First-principles data

r²SCAN gives MnNi$_{2}$Si in P4/mmm a 3d-projected local density of states at the Fermi level per eV per nickel atom of 0.39, a 3d-projected local density of states at the Fermi level per eV per manganese atom of 0.42 and a 3p-projected local density of states at the Fermi level per eV per silicon atom of 0.30. r²SCAN predicts that TiNiSn (titanium nickel tin) in Pnma has a 3d-projected local density of states at the Fermi level per eV per titanium atom of 1.11, a 3d-projected local density of states at the Fermi level per eV per nickel atom of 0.69, a 5s-projected local density of states at the Fermi level per eV per tin atom of 0.008 and a 5p-projected local density of states at the Fermi level per eV per tin atom of 0.21. r²SCAN gives AuRhSc in P6$_{3}$/mmc a 3d-projected local density of states at the Fermi level per eV per scandium atom of 0.45, a 4d-projected local density of states at the Fermi level per eV per rhodium atom of 0.42 and a 5d-projected local density of states at the Fermi level per eV per gold atom of 0.083. r²SCAN predicts that Si$_{4}$Y$_{3}$Zn$_{4}$ in Immm has a 4d-projected local density of states at the Fermi level per eV per yttrium atom of 0.55, a 3d-projected local density of states at the Fermi level per eV per zinc atom of 0.013 and a 3p-projected local density of states at the Fermi level per eV per silicon atom of 0.17. r²SCAN predicts that C$_{3}$Hf$_{2}$S$_{3}$Ti$_{4}$ in C2/c has a 5d-projected local density of states at the Fermi level per eV per hafnium atom of 0.24, a 3d-projected local density of states at the Fermi level per eV per titanium atom of 0.49, a 2p-projected local density of states at the Fermi level per eV per carbon atom of 0.025 and a 3p-projected local density of states at the Fermi level per eV per sulfur atom of 0.026. r2SCAN+rVV10 predicts that Ce$_{3}$S$_{8}$ScTl$_{3}$ in R-3m has a 6s-projected local density of states at the Fermi level per eV per thallium atom of 0.004, a 6p-projected local density of states at the Fermi level per eV per thallium atom of 0.007, a 5d-projected local density of states at the Fermi level per eV per cerium atom of 0.012, a 4f-projected local density of states at the Fermi level per eV per cerium atom of 4.90, a 3d-projected local density of states at the Fermi level per eV per scandium atom of 0.006 and a 3p-projected local density of states at the Fermi level per eV per sulfur atom of 0.007. r²SCAN gives CuS$_{3}$Y$_{4}$ in Cmmm a 4d-projected local density of states at the Fermi level per eV per yttrium atom of 0.95, a 3d-projected local density of states at the Fermi level per eV per copper atom of 0.086 and a 3p-projected local density of states at the Fermi level per eV per sulfur atom of 0.11. r²SCAN predicts that FeRhGe in P4/nmm has a 3d-projected local density of states at the Fermi level per eV per iron atom of 0.40, a 4d-projected local density of states at the Fermi level per eV per rhodium atom of 0.25, a 4s-projected local density of states at the Fermi level per eV per germanium atom of 0.020 and a 4p-projected local density of states at the Fermi level per eV per germanium atom of 0.11. r²SCAN gives As$_{2}$LaNi$_{3}$ in C2/m a 5d-projected local density of states at the Fermi level per eV per lanthanum atom of 0.64, a 4f-projected local density of states at the Fermi level per eV per lanthanum atom of 0.10, a 3d-projected local density of states at the Fermi level per eV per nickel atom of 0.99, a 4s-projected local density of states at the Fermi level per eV per arsenic atom of 0.029 and a 4p-projected local density of states at the Fermi level per eV per arsenic atom of 0.39. r²SCAN predicts that Ca$_{2}$CuIr in Amm2 has a 3d-projected local density of states at the Fermi level per eV per calcium atom of 0.19, a 5d-projected local density of states at the Fermi level per eV per iridium atom of 0.48 and a 3d-projected local density of states at the Fermi level per eV per copper atom of 0.14. r²SCAN gives Au$_{5}$Mg in P-62m a 5d-projected local density of states at the Fermi level per eV per gold atom of 0.067. r²SCAN predicts that La$_{4}$PdS$_{7}$ in C2/m has a 5d-projected local density of states at the Fermi level per eV per lanthanum atom of 0.013, a 4f-projected local density of states at the Fermi level per eV per lanthanum atom of 0.014, a 4d-projected local density of states at the Fermi level per eV per palladium atom of 0.43 and a 3p-projected local density of states at the Fermi level per eV per sulfur atom of 0.14. r²SCAN predicts that BCa$_{2}$Rh$_{6}$ in Fm-3m has a 3d-projected local density of states at the Fermi level per eV per calcium atom of 0.19, a 4d-projected local density of states at the Fermi level per eV per rhodium atom of 0.74 and a 2p-projected local density of states at the Fermi level per eV per boron atom of 0.24. r²SCAN predicts that Ir$_{5}$MgTi$_{4}$ in P4/mmm has a 3d-projected local density of states at the Fermi level per eV per titanium atom of 0.91 and a 5d-projected local density of states at the Fermi level per eV per iridium atom of 0.29. r²SCAN gives ordered Zr$_{0.5}$Ti$_{0.5}$Nb$_{2}$ in P2/m a 4d-projected local density of states at the Fermi level per eV per zirconium atom of 1.04, a 3d-projected local density of states at the Fermi level per eV per titanium atom of 1.54 and a 4d-projected local density of states at the Fermi level per eV per niobium atom of 1.02. r²SCAN predicts that BPd$_{2}$Pt in Imm2 has a 4d-projected local density of states at the Fermi level per eV per palladium atom of 0.26, a 5d-projected local density of states at the Fermi level per eV per platinum atom of 0.35 and a 2p-projected local density of states at the Fermi level per eV per boron atom of 0.20.